Q: What does r2SCAN give for Tb2RuB6 (Pbam)?
A: The resistivity × MFP, worst axis is 113 ×10⁻¹⁶ Ω m².

Q: What does r2SCAN give for tetragonal Ni6FeAs (P4/mmm)?
A: The Fe atomic magnetic moment μ(Fe) is 3.24 μB and the As atomic magnetic moment μ(As) is 0.06 μB.

Task: estimate the r2SCAN+D3(BJ) result for hexagonal Al2Pd4TiHf(11-20) (P-6m2) (6.3 Å thick film).
Answer: N(E) within ~0.2 eV of E_F 0.866 states/eV per atom

Q: What does r2SCAN + SOC give for free carriers (electrons) in monoclinic OsSbTe (P2_1/c) (remark: The undoped crystal's own electrons and holes change the coefficient by 10 μV/K or more up to 10¹⁹ per cm³ at 900 K, and the second set's often at heavier doping and lower temperature too. Those values hang on the gap, and on giving electrons and holes the same relaxation time. r2SCAN usually makes a gap too narrow. HSE06 gives these bands a gap of 1.34 eV)?
A: The max. power factor/τ (Seebeck magnitude ≥ 100 μV/K, T = 300 K) is 4.6 ×10¹⁰ W/(m K² s).

Task: estimate the r2SCAN+rVV10 result for Be2I3Cl (Cm).
Answer: energy above the convex hull 29 meV per atom, E_coh per atom 3.13 eV per atom, density 3.73 g/cm³ and E_form (SOC) -0.871 eV per atom

Task: estimate the r2SCAN result for monoclinic Sr2SbO2Se2 (C2/m).
Answer: volume-specific absorption cross-section σ_abs/V of a small sphere in H₂O (400–700 nm) 7.4 μm²/μm³ and volume-specific absorption cross-section σ_abs/V of a small sphere in H₂O (700–1350 nm) 3.6 μm²/μm³

Task: estimate the r2SCAN result for hexagonal Ni4NdB (P6/mmm).
Answer: mean Bader atomic volume of neodymium 17.3 Å³, mean Bader atomic volume of nickel 12.6 Å³ and mean Bader atomic volume of boron 7.8 Å³

Q: What does r2SCAN+rVV10 give for orthorhombic PtBa3As4 (Immm)?
A: The NN Pt–As separation is 2.49 Å and the NN Ba–As separation is 3.27 Å.

Task: estimate the r2SCAN result for orthorhombic Ra2PoF8 (Imm2).
Answer: NN Po–F separation 2.12 Å and NN Ra–F separation 2.70 Å

Q: What does r2SCAN give for tetragonal UCe4S5 (I4/m)?
A: The ΔH_f is -2.22 eV per atom.

Q: What does ωB97X give for rhombohedral FeInB2O6 (R-3) (remark: not the ground state)?
A: The magnetization M is 0.50 Bohr magnetons per atom.

Q: What does r2SCAN+rVV10 give for tetragonal TaCu2S4 (P-42m)?
A: The magnetic polarization J is 0.070 T and the spin polarisation at the Fermi level is -53 %.

Q: What does r2SCAN give for orthorhombic SnAl3Ti12 (Pmmm)?
A: The modulus of the Ti atomic spin moment with SO coupling is 0.79 μB and the total spin moment M_spin with spin–orbit coupling (SOC) is 14.05 μB per formula unit.

Q: What does optB86b-vdW give for trigonal TiPbAs2O8 (P-3) (remark: doubtful)?
A: The conduction-band effective mass is 2.51 mₑ.

Q: What does r2SCAN give for triclinic Ga3Sr3N5 (P-1)?
A: The α_V/3 at room temperature (r2SCAN, full QHA) is 8.7 ppm/K and the percentage of the positive CTE contribution offset by negative-Grüneisen modes at room temperature (r2SCAN) is 0.00 %.

Q: What does r2SCAN give for PtAl (C2/m)?
A: The plasma energy ħω_p is 4.99 eV, the v_F,rms is 8.94 ×10⁵ m/s, the product of electrical resistivity ρ and carrier mean free path λ is 18.9 ×10⁻¹⁶ Ω m², the smallest intraband plasma frequency is 3.12 eV, the ω_p,max is 6.25 eV and the resistivity scaling figure of merit ρλ for the best axis is 12.2 ×10⁻¹⁶ Ω m².